First-principles data

According to r²SCAN+rVV10, Al2AsP [P-4m2] has a modulus of rigidity (G) of 48 GPa and a Young's modulus (Y) of 121 GPa.

At the r²SCAN+U level, ordered Mg₀.₅Zn₀.₅MnO₃ [R3] (300 K) shows a 3rd-order/2nd-order force ratio in percent for thermal displacements with classical statistics of 14, a % of heat-carrying phonon scattering from 4ph processes of 7 and an off-diagonal contribution to lattice thermal conductivity in percent of 2.

At the r²SCAN+rVV10 level, Hf₂₀.₃Ti₁₃O₆₆.₇ glass (remark: a learned potential made the glass) shows a density d of 7.49 g/cm3.

At the r²SCAN+D4 level, BaMgOPo [P6₃mc] ((0001) in-plane biaxial strain of +2%) shows an average volume per atom of 29.0 A^3/atom.

At the r²SCAN+U level, Fe₃V(PO₄)₄ [Pm] shows a ΔHf of -2.28 eV atom⁻¹.

At the r²SCAN+U level, the PdCrSbO₆(110) surface [P4₂nm] (top layer 3 O, then Pd₂Cr₂Sb₂O₆) shows a displacement of surface oxygen atoms away from the middle of the slab of 0.00 Å.

At the PBEsol level, ordered Cs₀.₅Rb₀.₅NaS [P4mm] shows a lowest optical-branch frequency at the BZ center (negative for an imaginary mode) of 58.55 cm⁻¹, a mean phonon thermal conductivity κph at a temperature of 300 K of 1.125 W m-1 K-1, a κph(300 K) perpendicular to the c axis of 1.290 W m-1 K-1, a c-axis phonon thermal conductivity κph at room temperature of 0.794 W m-1 K-1, a lattice thermal conductivity (κxx + κyy + κzz)/3 at room temperature with one isotope per element of 1.126 W m-1 K-1 and an average ε∞ of 3.846.

At the r²SCAN+rVV10 level, I4/mmm In(001) on Pm-3n Nb3Au(100) shows an ideal work of separation of 2.67 J m⁻², a shortest film–substrate distance of 2.70 Å and a ΔΦ (film relative to the substrate) of 0.0989 eV.

At the r2SCAN level, Al₁₅Si₃P₁₁ [Pmm2] shows a reflectance contrast between polarisations at 555 nm of 12 points.

According to r2SCAN, Ba₃Au₂Ge₂ [Immm] has a 4p-projected electron count per Ge site in the occupied bands of 3.4 and an occupied Ge 4p band centre relative to EF of -2.10 eV.

According to r²SCAN+rVV10 shifted to the HSE06 gap, Na₂(HPO₃F)₂·5H₂O [C2/c] has a photon energy at which the direct absorption coefficient reaches 1 μm⁻¹ of 7.67 eV, a calculated optical absorption onset relative to Eg of 0.35 eV, a photon energy at which the direct absorption coefficient reaches 10 μm⁻¹ of 9.29 eV, a direct optical absorption coefficient α at λ = 589 nm of 0.00 per μm and a photovoltaic efficiency limit of a 0.5 μm film from direct optical transitions of 0.0 %.

According to HSE06, the (001) surface of Bi2S6O21 [P-1] (ending in O over O and S, from the bulk band edges) has a surface electron affinity χ of 4.38 eV.

According to r²SCAN+rVV10 with HSE06 band edges, Cl on F's site in C22H8F8 [P-1] (site 2i at 0.49 0.99 0.35, in the growth that favours it most) has a defect formation energy E^f for a mid-gap Fermi level of 0.25 eV.

At the PBEsol level, RbSnInF₆ [P1] shows a directionally averaged hole effective mass (harmonic mean) of 3.155 m_e, a Hill shear modulus of 8.94 GPa, a VRH Young's modulus of 22.21 GPa, a Poisson's ratio νH in the Hill approximation of 0.242 and a longitudinal wave velocity of the polycrystalline aggregate of 2.441 km/s.

At the r2SCAN level, Ta₃RhGe₂C [P3m1] shows a ΔHf of -0.33 eV atom⁻¹.

According to DD-RSH-CAM, an O-site vacancy in BaWTeO₅F₂ [P2₁/c] (4e Wyckoff site, (x, y, z) = (0.29, 0.51, 0.41)) (remark: further charges may be stable) has a transition level (2+/0) above Ev of 3.44 eV and a transition level (2+/0) below Ec of 2.46 eV.

According to r2SCAN, Nb10Si6B [P-31m] has a ρ × λ (worst axis) of 22.0 ×10⁻¹⁶ Ω m².

At the PBEsol level, Ba2BiTaO6 [R-3] (at 10 GPa) shows an average volume per atom of 14.5 A^3/atom.

At the PBEsol level, MoMn₂Al [Fm3̄m] ((001) in-plane biaxial strain of -4.5%) shows a magnetization M of 0.22 μB per atom.

According to r²SCAN + SOC, free holes in rubidium guanidinate (CH₄N₃Rb) [Pnma] has a thermopower at 900 K for a doping level of 1e+18 cm⁻³ of 755 uV/K, a thermopower at 900 K for a doping level of 1e+19 cm⁻³ of 556 uV/K, a thermopower at 900 K for a doping level of 1e+20 cm⁻³ of 359 uV/K and a thermopower at 900 K for a doping level of 1e+21 cm⁻³ of 165 uV/K.

According to r²SCAN with HSE06 band edges, an O-site vacancy in Na₃SbO₃ [I4̄3m] (at the chemical potential limit most favorable to the defect) (remark: further charges may be stable) has a defect formation energy E^f for a mid-gap Fermi level of 1.28 eV.

According to r2SCAN, Ba₃MgGe₂O₈ [P3̄] has a NN Ge–O separation of 1.72 Å, a NN Mg–O separation of 2.09 Å and a NN Ba–O separation of 2.52 Å.

At the r2SCAN level, NdCrOS2 [C2/m] shows a ratio of bulk modulus to shear modulus of 1.83, a vl of 6.06 km/s, a transverse wave speed cT of 3.41 km/s, a Debye-averaged speed of sound of 3.79 km/s, a Debye temperature TD of 441 K and a theoretical minimum κL of 1.1 W m-1 K-1.

At the r2SCAN level, TaFe₄Pt [F4̄3m] shows a calculated band gap including spin-orbit coupling of 0.00 eV.

At the r2SCAN level, CdMn2SSe2 [Imm2] (remark: not the ground state) shows a ρ_calc of 4.461 g/cm3, a mean NN distance of 2.490 Å, a unit-cell edge length a of 4.173 Å, a lattice parameter b of 12.47 Å, a cell length c of 5.898 Å and an average nearest-neighbor distance at the 4-coordinate Mn site of 2.523 Å.

At the WC level, Ti₃C [Immm] shows a calculated band gap of 0.00 eV.

At the r2SCAN level, Nb₆WMo₅ [Immm] shows a modulus of rigidity (G) of 77.7 GPa, a Young's modulus (Y) of 209 GPa, a Poisson's ratio ν of 0.35, a ρ_calc of 10.1 g/cm3, a bulk modulus B of 229 GPa and an AU of 0.72.

According to r2SCAN, AgBi₂SbO₆ [R3] has a splitting of the top two valence bands of 0.13 eV.

According to HSE06, ZnMn(SeO₄)₂ [I4̄m2] has a calculated min. direct gap of 3.52 eV.

At the r²SCAN+rVV10 with HSE06 band edges level, a S antisite on the Ga site in Bi₃GaS₆ [Cmc2₁] shows a transition level (3+/+) above Ev of 0.97 eV, a transition level (3+/+) below Ec of 1.17 eV, a transition level (+/−) above Ev of 1.09 eV and a transition level (+/−) below Ec of 1.05 eV.

At the r2SCAN level, Y2Ni4CuGa3 [P-4m2] shows an interband ε2 at 0.5 eV of 91, an interband ε2 at 0.75 eV of 59, an interband ε2 at 1 eV of 37, an interband ε2 at 1.25 eV of 25, an interband ε2 at 1.5 eV of 18 and an interband ε2 at 2 eV of 16.

At the r²SCAN+rVV10 level, amorphous Hf58Mg42 oxide (remark: a learned potential made the glass) shows an average Born effective charge of Hf of 4.77 e, an average Born effective charge of Mg of 2.14 e and an average Born effective charge of O of -2.32 e.